Computed values

glassy Ge0.06As0.1Te0.76Se0.08 was studied in r2SCAN+rVV10 (remark: a learned potential made the glass; its conductivities tend to be high), where its Cahill-Pohl minimum thermal conductivity at 300 K equals 0.23 W/(m K), its Cahill-Pohl minimum thermal conductivity at high temperature equals 0.23 W/(m K), its longitudinal speed of sound equals 2.17 km/s and its transverse speed of sound equals 1.16 km/s.
glassy Ga0.68In0.32Ox was studied in r2SCAN+rVV10 (remark: a learned potential made the glass), where its Cahill-Pohl minimum thermal conductivity at 300 K equals 0.98 W/(m K), its Cahill-Pohl minimum thermal conductivity at high temperature equals 1.1 W/(m K), its longitudinal speed of sound equals 5.20 km/s and its transverse speed of sound equals 2.72 km/s.
Within r2SCAN+rVV10, glassy BH (atomic ratio B:H = 75:25, 1.286 g/cm3) (remark: a learned potential made the glass) is found to have a Cahill-Pohl minimum thermal conductivity at 300 K of 1.5 W/(m K), a Cahill-Pohl minimum thermal conductivity at high temperature of 2.0 W/(m K), a longitudinal speed of sound of 7.74 km/s and a transverse speed of sound of 4.92 km/s.
glassy Hf0.31Zr0.24Mg0.23Al0.22O1.66 was studied in r2SCAN+rVV10 (remark: a learned potential made the glass), where its Cahill-Pohl minimum thermal conductivity at 300 K equals 1.1 W/(m K), its Cahill-Pohl minimum thermal conductivity at high temperature equals 1.2 W/(m K), its longitudinal speed of sound equals 5.67 km/s and its transverse speed of sound equals 2.97 km/s.